## Nd5O12V2 (P-1)
r2SCAN+U results
Weiss temperature neglecting the 4f magnetic moments: 462 K